Task: estimate the r²SCAN+rVV10 result for LaMn2SnBi5 in P4/mmm.
Answer: maximum local moment m_max 3.79 μ_B, magnetic polarization J 0.00 T, magnitude of the spin polarization at the Fermi level 0.00 % and FM stabilisation energy against the most favourable competing order -211 meV per magnetic atom

Q: What does r2SCAN meta-GGA give for NdTcAsO in P4/nmm (remark: 4f moments left out; the magnetic order is undecided)?
A: The maximum local moment m_max is 0.73 μ_B, the magnetic polarization J is 0.13 T, the magnitude of the spin polarization at the Fermi level is 14 % and the FM stabilisation energy against the most favourable competing order is 0.0 meV per magnetic atom.

Q: What does r²SCAN+U+rVV10 give for MnBr₂ in No. 164?
A: The maximum local moment m_max is 4.57 μ_B, the magnetic polarization J is 0.00 T and the FM stabilisation energy against the most favourable competing order is -1 meV per magnetic atom.
Experimentally, it has an ordered moment of 5 μB (CdI2 type, for Mn).

Task: estimate the r2SCAN meta-GGA result for YCo in Pm-3m.
Answer: maximum local moment m_max 1.44 μ_B, magnetic polarization J 0.00 T, magnitude of the spin polarization at the Fermi level 0.00 % and FM stabilisation energy against the most favourable competing order -19 meV per magnetic atom
As measured, YCo (amorphous) has a saturation moment per atom of 0.3 μB (film, 4.2 K).

Task: estimate the r2SCAN meta-GGA result for Fe₅Pd in No. 123 (remark: the magnetic order is undecided).
Answer: maximum local moment m_max 3.15 μ_B, magnetic polarization J 2.26 T, magnitude of the spin polarization at the Fermi level 60 % and FM stabilisation energy against the most favourable competing order 4 meV per magnetic atom

Task: estimate the r²SCAN+U+rVV10 result for Sn3VO5 in P21/c.
Answer: maximum local moment m_max 1.49 μ_B, magnetic polarization J 0.00 T and FM stabilisation energy against the most favourable competing order -9 meV per magnetic atom

Task: estimate the r²SCAN+rVV10 result for Na₂Ti₃Cl₈ in No. 160 (remark: the magnetic order is undecided).
Answer: maximum local moment m_max 1.27 μ_B, magnetic polarization J 0.08 T and FM stabilisation energy against the most favourable competing order -44 meV per magnetic atom

Q: What does r²SCAN+rVV10 give for Mn₆Sb₂S₉ in No. 162?
A: The maximum local moment m_max is 4.28 μ_B, the magnetic polarization J is 0.00 T and the FM stabilisation energy against the most favourable competing order is -63 meV per magnetic atom.